Simulation summary

We ran r2SCAN on Hf2Pt9Ge [P4/mmm] and found that its cell volume V (12 atoms) is 189.7 Å³.
When BaHfSb2O8 [C2/m] is calculated with PBEsol, the unit cell volume (24 atoms) is 403.9 Å³.
We ran r2SCAN on Zr2TiSi2 [P4/mbm] and found that its volume of the conventional unit cell (Z = 2) is 177.7 Å³.
When Li3PS4 [I-42m] is calculated with PET-OMAD-S (machine-learned potential), the conventional cell volume is 305.6 Å³ and the number of atoms in the cell is 16.
When CoPt [Pmma] is calculated with EAM (force field) (remark: not the ground state), the unit cell volume is 50.87 Å³ and the number of atoms in the cell is 4.
When In3PaBr7 [Cm] is calculated with r2SCAN+rVV10, the unit cell volume (22 atoms) is 765.4 Å³.
When NaTaO2 [P63/mmc] is calculated with PBEsol, the unit cell volume (Z = 2) is 86.60 Å³ and the volume per atom is 10.82 Å³.
We ran r2SCAN on BaNiGe [Pnma] and found that its volume of the unit cell (12 atoms) is 303.5 Å³.
When Zr48TiSi15 [P1] is calculated with r2SCAN, the cell volume V is 1330 Å³ and the number of atoms in the cell is 64.
We ran r2SCAN+D4 on Cd3Te3O8Cl2 [P21212] and found that its volume of the conventional unit cell (Z = 2) is 518.1 Å³ and its volume per atom is 16.19 Å³.
When Cu3Hg2In3Te8 [P-4] is calculated with r2SCAN, the volume of the unit cell (Z = 1) is 504.7 Å³.
When K2LiFe3Se4 [P2] is calculated with r2SCAN, the unit cell volume is 224.3 Å³ and the number of atoms in the cell is 10.